## MgHf₂Ni₄Al (space group No. 164), (11-20)-oriented surface, 10.3 Å slab
rMS-RPBEl results
calculated E_gap: 0.0 eV

## LuFe4Ge2, (100) film, about 10 Å thick, with Pb for the outermost Ge
DFT-HSE06 results
calculated E_gap: 0.0 eV

## Co₄MnS₈ (space group No. 216)
DFT-r2SCAN results
calculated E_gap: 0.0 eV

## CrPtNi₆ (space group No. 123)
optPBE-vdW results
calculated E_gap: 0.0 eV

## Na2Si2Se5 (space group Cmcm)
DFT-HSE06 results
calculated E_gap: 3.5 eV

## Y₂PtGa₂ (space group No. 12), (010)-oriented surface, 8.5 Å slab
vdW-DF3-opt2 results
calculated E_gap: 0.0 eV

## Ca₂(O₂)Cl₂ (space group No. 12)
evGW0 results
calculated E_gap: 7.9 eV

## Sr₂ZnO₃ (space group No. 164), using the Ca₂ZnO₃ cell parameters
sX-LDA results
calculated E_gap: 4.5 eV

## B8 barium oxide
DFT-PBEsol results
calculated E_gap: 2.4 eV
experiment: BaO (phase not stated): band gap = 3.98 eV (2 K, direct, at X)

## Ta5Nb3N6 (space group C2/m)
AM05 results
calculated E_gap: 0.0 eV

## ZrPtS₄ (space group No. 13)
GW (G₀W₀@r2SCAN) results
calculated E_gap: 1.9 eV

## Mg₄SiTe₆ (space group No. 9)
DFT-HSE06 results
calculated E_gap: 1.4 eV

## ScV₂Ga₄ (space group No. 139)
DFT-r2SCAN results
calculated E_gap: 0.0 eV

## Zr₈C₄N (space group No. 115)
TM results
calculated E_gap: 0.0 eV

## Sc5AsSe5 (space group C2/m)
DFT-HSE06 results
calculated E_gap: 0.0 eV